Computed values

When CsRbAu₂ [P3̄m1, #164] is calculated with PBE, the volume of the unit cell is 192.4 Å³ and the number of formula units Z is 1. When YbBO₂(OH) [P2₁/c, #14] is calculated with r2SCAN, the volume of the unit cell is 257.0 Å³ and the number of formula units Z is 4. When Cs₅GdO₄ [P2₁, #4] is calculated with r2SCAN, the volume of the unit cell (Z = 2) is 573.2 Å³. When SrIrSiO₆ [P312, #149] is calculated with r2SCAN, the volume of the unit cell is 114.8 Å³ and the number of formula units Z is 1. When RhFe [Cmmm, #65] is calculated with PET-OMat-S (machine-learned potential), the volume of the unit cell is 54.08 Å³ and the number of atoms in the cell is 4. We ran r2SCAN+rVV10 on BN [Fmm2, #42] and found that its volume of the unit cell (Z = 4) is 70.82 Å³ and its volume per atom is 8.852 Å³. We ran EAM (force field) on Ni₈CuAu₃ [P6̄m2, #187] and found that its volume of the unit cell is 154.6 Å³ and its number of atoms in the cell is 12. We ran r2SCAN+rVV10 on RbCdRuCl₆ [C2, #5] and found that its volume of the unit cell is 1039 Å³ and its number of formula units Z is 4. We ran PBEsol on PbSnAs₂ [R3m, #160] and found that its volume of the unit cell (hexagonal axes, 12 atoms) is 354.9 Å³. When W₂MoN₃ [Amm2, #38] is calculated with r2SCAN, the volume of the unit cell (Z = 2) is 122.9 Å³. We ran PET-MAD-S 1.6+D3(BJ) (machine-learned potential) on HfI₄ [P2/c, #13] and found that its volume of the unit cell is 400.5 Å³ and its number of atoms in the cell is 10. We ran r2SCAN on NbCuZn₂ [P4/mmm, #123] and found that its volume of the unit cell is 56.62 Å³, its number of formula units Z is 1 and its volume per atom is 14.16 Å³. When MgHfN₂ [I4₁/amd, #141] is calculated with SG4, the volume of the unit cell is 175.3 Å³ and the number of atoms in the cell is 16. We ran PET-OMat-S (machine-learned potential) on TiW₂ [I4/mmm, #139] and found that its volume of the unit cell is 96.92 Å³ and its number of atoms in the cell is 6. When Heusler Pd₂HfAl is calculated with rVV10, the volume of the unit cell (Z = 4) is 269.9 Å³ and the volume per atom is 16.87 Å³. When Zr₃InN [Pm3̄m, #221] is calculated with SCAN, the volume of the unit cell is 90.78 Å³ and the number of formula units Z is 1. We ran r2SCAN+rVV10 on rhombohedral Sb and found that its volume of the unit cell (hexagonal axes) is 184.0 Å³ and its number of atoms in the cell is 6. When Y₄N₂Te₂S [C2/m, #12] is calculated with r2SCAN, the volume of the unit cell is 437.0 Å³ and the number of atoms in the cell is 18. We ran r2SCAN on Sr [Fm3̄m, #225] and found that its volume of the unit cell is 226.7 Å³ and its number of atoms in the cell is 4. When hollandite TiO₂ [I4/m, #87] is calculated with PBE, the volume of the unit cell is 315.6 Å³ and the number of atoms in the cell is 24. We ran HSE06 on KCo2P2 [I4/mmm] and found that its volume of the unit cell (10 atoms) is 172.6 Å³ and its volume per atom is 17.26 Å³. We ran SevenNet-l3i5+D3(BJ) (machine-learned potential) on Ba₃Ga₃Ge₂SbO₁₄ [P321, #150] and found that its volume of the unit cell is 341.9 Å³ and its number of formula units Z is 1. When Si₂SnGe [P4̄m2, #115] is calculated with rev-vdW-DF2, the volume of the unit cell (4 atoms) is 100.2 Å³. We ran PBEsol on Fe₂PdPt₃Ni₂ [Pmmm, #47] and found that its volume of the unit cell is 105.5 Å³, its number of atoms in the cell is 8 and its volume per atom is 13.19 Å³. When Pd₃CuZn₄ [P4/mmm, #123] is calculated with r2SCAN, the volume of the unit cell (8 atoms) is 109.1 Å³ and the volume per atom is 13.64 Å³. We ran PBEsol on Ba₅YC₆ [C2/m, #12] and found that its volume of the unit cell (Z = 2) is 536.9 Å³. When Mn4Pd4BiSb3 [P-43m] is calculated with PBEsol, the volume of the unit cell (Z = 1) is 233.8 Å³. We ran PBEsol on Fe₂CrCSn [P4/mmm, #123] and found that its volume of the unit cell (5 atoms) is 56.73 Å³. We ran r2SCAN on wurtzite SiGe [P6₃mc, #186] and found that its volume of the unit cell is 85.57 Å³ and its number of formula units Z is 2. When RbPtO₆Br [P312, #149] is calculated with PBEsol, the volume of the unit cell is 140.5 Å³ and the number of atoms in the cell is 9. We ran r2SCAN+rVV10 on CaLa₂ZrSe₆ [Pnnm, #58] and found that its volume of the unit cell (40 atoms) is 1037 Å³. We ran PET-OMat-S (machine-learned potential) on Cr₂AlB₂ MAB phase and found that its volume of the unit cell (10 atoms) is 94.27 Å³ and its volume per atom is 9.427 Å³.